rubidium yttrium indium iodide RbYIn2I6 [R3] | r2SCAN meta-GGA | cell volume V (hexagonal axes): 1448 Å³ | number of formula units Z: 3
CdMg4Se3Te2 [Cm] | BEEF-vdW | cell volume V: 609.8 Å³ | number of formula units Z: 2
ordered Mg0.5Cd0.5S [P3m1] | LAK | cell volume V: 98.58 Å³ | number of atoms in the cell: 4
strontium copper silicide SrCu2Si [P6_3/mmc] | DFT (PBEsol) | cell volume V (8 atoms): 152.9 Å³ | volume per atom: 19.11 Å³